When Zr3Mn2Fe [P4/mmm] is calculated with DFT-r2SCAN, the shortest Zr–Fe bond length is 2.77 Å and the shortest Zr–Mn bond length is 2.92 Å. We ran DFT-HSE06 on Ag substituting for Mg in MgV2O4 [Imma] (1 in 4) and found that its electronic density of states near the Fermi level (within about 0.4 eV) is 0.098 states/eV per atom, its spin polarization near the Fermi level is 100 %, its net μ_spin per cell is 15 Bohr magnetons and its largest local magnetic moment (spin contribution) is 1.704 Bohr magnetons. We ran r2SCAN+U on Ca3Mn2Ir2O12 [P1] and found that its PDOS(EF) of calcium 3d orbitals per eV per atom of Ca is 0.016, its PDOS(EF) of manganese 3d orbitals per eV per atom of Mn is 0.25, its PDOS(EF) of iridium 5d orbitals per eV per atom of Ir is 0.59 and its PDOS(EF) of oxygen 2p orbitals per eV per atom of O is 0.12. When Ba2Zn3In4Ga [P-4m2] is calculated with DFT-r2SCAN, the mean Bader charge on barium atoms is 1.23 e, the mean Bader charge on zinc atoms is -0.32 e, the mean Bader charge on indium atoms is -0.29 e and the mean Bader charge on gallium atoms is -0.35 e. When MnKCs2F6 [I4/mmm, tetragonal] is calculated with r2SCAN+U, the bulk modulus K is 39 GPa. We ran r2SCAN+U on U3NiO10 [P-1, triclinic] and found that its specific heat at constant volume at 298 K is 0.299 kJ/(kg K). When Al3Ti4Zr6Sb3 [P-62m, hexagonal] is calculated with DFT-r2SCAN, the shear modulus is 67.0 GPa, the Young's modulus is 169 GPa, the Poisson's ratio is 0.26, the density ρ is 6.19 g cm⁻³, the B is 117 GPa and the elastic anisotropy (universal index) is 0.34. When BaPuO2 [R-3m] is calculated with r2SCAN+U, the bare plasma frequency ωpl is 3.33 eV, the rms band velocity at the Fermi level is 4.93 ×10⁵ m/s, the ρ0 × λ is 22.8 ×10⁻¹⁶ Ω m², the lowest Drude plasma frequency is 2.43 eV, the ħω_p (max) is 3.70 eV and the product of bulk resistivity and mean free path (ρ0λ) along the optimal axis is 18.9 ×10⁻¹⁶ Ω m². When MnRhPdGe [I-4m2] is calculated with DFT-r2SCAN, the Ge 4s orbital occupancy per atom is 1.4, the centroid of the occupied Ge 4s PDOS (EF = 0) is -9.89 eV, the Ge 4p orbital occupancy per atom is 3.0 and the centroid of the occupied Ge 4p PDOS (EF = 0) is -4.58 eV. We ran r2SCAN+rVV10 on C18H30Br2N6O8 [P-1] and found that its E_f is -0.39 eV atom⁻¹. When CrKF2Cl2 [P4/mmm, tetragonal] (on the lattice of KTiF2Cl2) is calculated with DFT-HSE06, the magnetic moment is 0.50 Bohr magnetons per atom. We ran DFT-r2SCAN on Al3La2 [Cmce, orthorhombic] and found that its λ at the reflectance dip is 630 nm and its reflectance at the dip minimum is 57 %. We ran DFT-r2SCAN on Pd3BaSi [Imma, orthorhombic] and found that its interband contribution to ε2 at 3 eV is 9.7 and its interband contribution to ε2 at 5 eV is 4.7. We ran DFT-HSE06 on a Ni_Sb center in Sb4Se3S3 [Pmc2_1, orthorhombic] (site 2b at 0.5 0.42 0.94) and found that its (-/+) transition level above the valence band is 0.61 eV, its (-/+) transition level below the conduction band is 0.89 eV, its (2-/-) double acceptor level above the valence band is 0.80 eV and its (2-/-) double acceptor level below the conduction band is 0.69 eV. We ran r2SCAN+U on Pd3NiCaO8 [R-3m, rhombohedral] (at 300 K) and found that its intragrain lattice thermal conductivity along a for a grain size of 100 nm is 14 W/(m·K), its κL ∥ b (within one 100 nm grain) is 14 W/(m·K) and its lattice thermal conductivity along the c axis within a single 100 nm grain is 2.8 W/(m·K). We ran DFT-r2SCAN on PtNiSr2N [P4/mmm, tetragonal] and found that its average volume per atom is 20.0 Å³ per atom.